| Compound | Symmetry | Theory | Result |
|---|---|---|---|
| In$_{2}$AlP$_{3}$ | Cm | DFT (LDA) | volume of the conventional unit cell (Z = 2) 237.2 Å³ |
| Y4Rh7Ge6 | I4/mmm | DFT-r2SCAN | volume of the unit cell (Z = 2) 605.9 Å³ |
| Mo$_{3}$Hg | Pm$\bar{3}$n | DFT-r2SCAN | volume of the conventional unit cell (8 atoms) 131.0 Å³ |
| Zr4Nb4Si8Sb4Se3S | P4mm | DFT-r2SCAN | cell volume 448.8 Å³; number of formula units Z 1 |
| willemite-II Si$_{3}$N$_{4}$ | - | DFT-PBE | unit-cell volume (28 atoms) 273.3 Å³ |
| PdPtTe$_{4}$ | C2/m | SevenNet-l3i5 (machine-learned potential) | cell volume 308.9 Å³; number of formula units Z 2 |
| Ni20InSn2B6 | Fm-3m | DFT-r2SCAN | unit cell volume (116 atoms) 1183 Å³ |
| Ta$_{7}$TiAu$_{4}$ | I4mm | DFT-PBEsol | unit cell volume 413.9 Å³; number of formula units Z 2 |
| Rb$_{2}$TiF$_{6}$ | Fm$\bar{3}$m | DFT-HSE06 | unit cell volume 671.8 Å³; number of atoms in the cell 36 |
| RhCo | I4$_{1}$/amd | PET-OMat-S (machine-learned potential) | volume of the conventional unit cell (8 atoms) 98.66 Å³ |
| K2Te | Fm-3m | DFT-PBEsol | unit-cell volume 525.3 Å³; number of formula units Z 4; volume per atom 43.77 Å³ |
| KNaBi$_{2}$O$_{6}$ | R3 | DFT-r2SCAN | cell volume V (hexagonal axes) 419.1 Å³; number of atoms in the cell 30; volume per atom 13.97 Å³ |
| AuZnInSe3 | P1 | DFT-PBEsol | unit-cell volume 152.8 Å³; number of formula units Z 1 |
| ScZr$_{3}$C$_{3}$Br$_{2}$ | P2/m | DFT-r2SCAN | unit cell volume (Z = 4) 614.9 Å³ |
| GePb$_{2}$SiC$_{3}$Sn | Pmm2 | DFT-PBEsol | unit cell volume 144.6 Å³; number of formula units Z 1 |
| RbHS | P2$_{1}$/m | r2SCAN+rVV10 | cell volume (Z = 2) 153.6 Å³ |
| TaCuGaAl | Pmmm | DFT-HSE06 | cell volume V 58.90 Å³; number of atoms in the cell 4 |
| alpha-NbPd$_{3}$ | - | DFT-HSE06 | cell volume 121.0 Å³; number of formula units Z 2; volume per atom 15.12 Å³ |
| MoPt2-type VPt$_{2}$ | - | revPBE+D3 | cell volume (6 atoms) 83.82 Å³; volume per atom 13.97 Å³ |
| Ge$_{2}$ICl$_{3}$ | Cm | r2SCAN+rVV10 | unit cell volume 391.1 Å³; number of atoms in the cell 12 |
| Zn$_{5}$S$_{2}$Se$_{3}$ | I$\bar{4}$m2 | PET-OMat-S (machine-learned potential) | unit-cell volume 444.2 Å³; number of atoms in the cell 20; volume per atom 22.21 Å³ |
| SeO$_{2}$ | P4$_{2}$/mbc | HSE06+D3 | unit cell volume (24 atoms) 345.1 Å³; volume per atom 14.38 Å³ |
| MgAg6Sn | P4/mmm | r2SCAN+rVV10 | unit cell volume 142.3 Å³; number of formula units Z 1; volume per atom 17.79 Å³ |
| Nb4Pd3Se12 | C2/m | r2SCAN+rVV10 | unit cell volume (Z = 2) 840.6 Å³ |
| beta-PbO2 | P42/mnm | BEEF-vdW | unit cell volume (6 atoms) 90.60 Å³ |
| NbAgCoNi3 | R3m | DFT-r2SCAN | unit cell volume (hexagonal axes) 222.6 Å³; number of formula units Z 3 |
| Ge$_{4}$Te$_{2}$SeS | R3m | DFT-PBE | volume of the conventional unit cell (hexagonal axes) 606.0 Å³; number of formula units Z 3 |
| LiAgBr$_{2}$ | R$\bar{3}$m | DFT-r2SCAN | cell volume (hexagonal axes) 272.0 Å³; number of atoms in the cell 12 |
| Mo3Co2C | P4132 | DFT-r2SCAN | cell volume V 298.6 Å³; number of atoms in the cell 24 |
| GdGaO$_{3}$ | R3c | DFT-r2SCAN | unit cell volume (hexagonal axes, Z = 6) 335.9 Å³ |
| Al2Se2S | Imm2 | r2SCAN+rVV10 | conventional cell volume (Z = 2) 238.0 Å³ |
| Rb$_{4}$SnCl$_{6}$ | R$\bar{3}$c | r2SCAN+rVV10 | unit cell volume (hexagonal axes) 2135 Å³; number of atoms in the cell 66 |